r2SCAN+rVV10 run on BeGeAs2(111) (I-42d, no. 122) (remark: may be polar) finished: surface energy = 1.19 J/m²
EAM (force field) run on PdAu4Ag4 (I4/mmm), (100) surface, 8.6 Å film finished: surface energy = 1.21 J/m²
r2SCAN+rVV10 run on CdBr2Cl3(10-2) (P-1, no. 2) finished: surface energy = 0.22 J/m²
r2SCAN meta-GGA run on Y3Ni2RuAl3(21-30) (P-62m, no. 189), NM calculation finished: surface energy = 1.51 J/m²
r2SCAN meta-GGA run on MnCu3(110) (Pm-3m, no. 221), terminated by half a plane of Cu, with MnCu beneath finished: surface energy = 1.72 J/m²
r2SCAN meta-GGA run on Mn4OsIr2Ga(213) (I4/mmm, no. 139) finished: surface energy = 2.26 J/m²
r2SCAN meta-GGA run on Fe2Be (I4/mcm), (110) surface finished: surface energy = 2.73 J/m²
r2SCAN+rVV10 run on ZnHPO4·H2O(001) (P1, no. 1) finished: surface energy = 0.41 J/m²